Simulation summary

We ran r2SCAN meta-GGA on ordered Mg₀.₄Zn₀.₆S₀.₈Se₀.₂ in Imm2, No. 44 and found that its static permittivity is 7.8.
We ran r²SCAN and r²SCAN+rVV10 on ordered Mg₀.₅Cd₀.₅Se in P4̄m2, No. 115 and found that its static permittivity is 8.0.
When GaPOS3 in P1 is calculated with r2SCAN meta-GGA, the static permittivity is 7.1.
When NaAg(CN)₂ in C2/c, No. 15 is calculated with r2SCAN meta-GGA, the static permittivity is 4.7.